DFT results

According to DFT (PBEsol), AgCuIn2S2Te2 (C2) (remark: without LO-TO splitting) has a highest Γ-point phonon frequency of 280 cm-1. At the r2SCAN+U level, Li5VO(PO4)2 (Ibam) (remark: has imaginary modes; without LO-TO splitting) shows a highest Γ-point phonon frequency of 1108 cm-1. At the r2SCAN+D3(BJ) level, C8H4Cl2N2 (C2/c) (at p = 4 GPa) (remark: without LO-TO splitting) shows a highest Γ-point phonon frequency of 3227 cm-1. At the MACE-MPA-0+D3(BJ) (machine-learned potential) level, CaMgVI6 (P312) (-1% biaxial strain in the (0001) plane) (remark: without LO-TO splitting) shows a highest Γ-point phonon frequency of 241 cm-1. According to Stillinger-Weber (force field), Cd6S4SeTe (P3m1) (remark: without LO-TO splitting) has a highest Γ-point phonon frequency of 369 cm-1.